Simulation summary

Calculations on tetragonal Ru₅Hf₃B₂ [P4/mbm] with r²SCAN yield an ε2^inter(3 eV) of 25 and an ε2^inter(5 eV) of 13.
With r²SCAN+rVV10, we obtain for C10H12O4 [P-1] an elastic constant C45 of 1.3 GPa, an elastic constant C46 of 1.8 GPa and an elastic constant C56 of 1.3 GPa.
With r²SCAN, we obtain for NiSi(101) film on Si(111) substrate, La on the Ni site at the interface (0.97×10¹⁴ per cm²) (remark: another sort of site lies lower; an idealized interface; this method failed its lab check) an interface segregation energy with respect to a bulk-like site in NiSi of -4.59 eV and an electron Schottky barrier height shift, doped minus undoped of -0.09 eV.
With r²SCAN, we obtain for Sc3CSb [Cmmm] an average Bader charge of Sc of 1.43 e, an average Bader charge of C of -2.37 e and an average Bader charge of Sb of -1.92 e.
With r²SCAN+rVV10 with HSE06 band edges, we obtain for a F-43m AlAs(110)/Cmc2₁ Bi₂GeO₅(100) heterostructure a valence band offset Ev(AlAs) − Ev(Bi₂GeO₅) of 2.55 eV.
With GGA-PBEsol, we obtain for S substituting for Se (site 2 of 2) in La8GeSe7 [I4/mmm] (1 in 14) a substitution energy of -0.36 eV.
Calculations on hexagonal PtZr₆As₂ [P-62m] with r²SCAN yield a compression modulus of 134 GPa.
Calculations on SrLa2S2F4 [I4/mmm] with r²SCAN shifted to the HSE06 gap yield a no(589 nm) of 2.19 and a refractive index along the c axis at 589 nm of 2.06.
With r²SCAN, we obtain for orthorhombic langbeinite-type K₂Cd₂S₃O₁₂ a hole effective mass along b of 5.2 m_e.
With HSE, we obtain for amorphous SiScOxNy (Si:Sc = 72:28, O:N = 72:28) (remark: a learned potential made the glass) a calculated bandgap with tail states of 4.305 eV.
Calculations on amorphous Hf₀.₅₄Zr₀.₃₃Al₀.₁₃O₁.₉₃₅ with r²SCAN with HSE06's shift (remark: a learned potential made the glass) yield a calculated Tauc bandgap Eg of 5.279 eV and a real part of the refractive index at 633 nm of 2.088.
With EAM (force field), we obtain for Ta3W3Au2 [R32] (1 + 1 superlattice) an elastic-constant Debye temperature TD of 282.6 K.
Calculations on Pr2NiO4 [I4/mmm] with r²SCAN+U yield an E_form of -2.93 eV/atom.
With r²SCAN+rVV10, we obtain for C10H16CuIN4Se2 [C2/c] an energy above the hull (EAH) of 183 meV/atom, a cohesion energy of 4.33 eV/atom, a crystallographic density Dx of 2.29 g/cm^3 and a ΔHf (incl. SOC) of -0.076 eV/atom.
With r²SCAN+U, we obtain for rhombohedral PuCe₆O₁₂ [R-3] an on-site magnetic moment m_Ce of 0.64 μ_B and an on-site magnetic moment m_Pu of 3.56 μ_B.
With r²SCAN+rVV10 shifted to the HSE06 gap, we obtain for monoclinic Au₂HgS₂ [C2/m] a refractive index at 589 nm at 34° to the c axis of 2.76, a refractive index nb at 589 nm of 2.87 and a refractive index for 589 nm light polarised at an angle of 32° to the a-axis of 3.19.
With r²SCAN, we obtain for tetragonal AuPd₉Mg₂ [P4/mmm] a reflectance at a wavelength of 450 nm of 60 %, a reflectance at a wavelength of 550 nm of 62 %, a reflectance at a wavelength of 633 nm of 64 % and a reflectance at a wavelength of 650 nm of 66 %.
With r²SCAN+U, we obtain for rhombohedral BaCo₂P₂O₈ [R-3] a high-frequency edge of the phonon DOS of 1168 1/cm, a phonon band center of 447 1/cm, a θD (from mean phonon frequency) of 857 K, a largest phonon DOS gap of 304 1/cm, a zero-point vibrational energy of 83.1 meV/atom and a specific heat cv at 298 K of 0.500 J/g·K.
Calculations on orthorhombic Pt₄HfMg₃ [Pmma] with r²SCAN yield an ε2^inter(3 eV) of 11 and an ε2^inter(5 eV) of 7.0.
With r²SCAN, we obtain for the rhombohedral ZnIrSr₂(11-20) surface [R3m] (10.8 Å film) a density of states within about 0.2 eV of the Fermi energy of 0.621 states/eV per atom.
With r²SCAN+rVV10, we obtain for KTl3U2Te6 [C2/m] an energy above the hull (EAH) of 39 meV/atom, a cohesion energy of 3.71 eV/atom and a crystallographic density Dx of 7.22 g/cm^3.
With r²SCAN, we obtain for CrB-type NiPr a bare intraband plasma frequency ħω_p of 4.36 eV, a minimum principal-axis bare plasma energy ħω_p,min of 3.21 eV, a first (lowest) plasmon energy of 11.91 eV, a plasmonic quality factor −ε1/ε2 at 633 nm of 0.06, a solar absorptivity of the opaque material of 39 % and a light transmittance τv of a 10 nm layer of 18 %.
With r²SCAN, we obtain for Mg3N2 [Ia-3] (at 300 K) a phonon thermal conductivity of 14 W m-1 K-1, an isotopically pure lattice thermal conductivity of 15 W m-1 K-1, a lattice thermal conductivity at a grain size of 100 nm of 8.3 W m-1 K-1, a thermal diffusivity due to phonons of 5.8 mm²/s, a constant-volume heat capacity of 2.51 MJ/(m³ K) and a heat-capacity-weighted anharmonic phonon linewidth as a percentage of frequency of 1.1.
Calculations on triclinic gold(II) sulfate [P-1] with r²SCAN+rVV10 shifted to the HSE06 gap yield a RI (long-wavelength limit) of 2.40, an ε_inf of 5.76, an index of refraction n for 589 nm light of 2.16, a Δn (long-wavelength limit) of 1.146, a birefringence value (Δn) at λ = 589 nm of 1.042 and a direct optical absorption onset E_onset at 1 μm⁻¹ of 1.21 eV.
Calculations on orthorhombic Fe₁₄CrSi [Cmmm] with r²SCAN yield an atomic volume of 11.7 Å³/atom.
With r²SCAN, we obtain for monoclinic GaIn₄As₃Sb₂ [Cm] an atomic volume of 29.8 Å³/atom.
Calculations on tetragonal potassium μ-oxo-bis(pentachlororuthenate(IV)) [I4/mmm] (at 300 K) with r²SCAN+rVV10 yield a phonon thermal conductivity of 0.55 W m-1 K-1, an isotopically pure lattice thermal conductivity of 0.56 W m-1 K-1, a lattice thermal conductivity at a grain size of 100 nm of 0.49 W m-1 K-1, a thermal diffusivity due to phonons of 0.36 mm²/s and a constant-volume heat capacity of 1.54 MJ/(m³ K).
Calculations on tetragonal NbTi₂Si₂ [P4/mbm] (+1.5% uniaxial strain along [110]) with HSE yield a lowest optical phonon frequency at Γ (imaginary shown as negative) of 124.5 1/cm.
Calculations on tetragonal Pd₇ZrSb₂ [I4/mmm] with r²SCAN yield a reflectance at a wavelength of 450 nm of 58 %, a reflectance at a wavelength of 550 nm of 61 %, a reflectance at a wavelength of 633 nm of 61 % and a reflectance at a wavelength of 650 nm of 61 %.
Calculations on tetragonal Au₂NbZrGe₄ [P4mm] with r²SCAN yield an E_form of -0.28 eV/atom.
Calculations on the half-Heusler CuMgSb(1 0 0) surface [F-43m] (outermost layer a half layer of Cu, subsurface MgSb) with r²SCAN yield a γ_surf of 0.89 J/m².
With r²SCAN, we obtain for MgMn3Fe3P4 [P-6m2] a normalized volume derivative of the magnetic moment, (V/M)(dM/dV) of 0.39 and a bulk modulus of 171 GPa.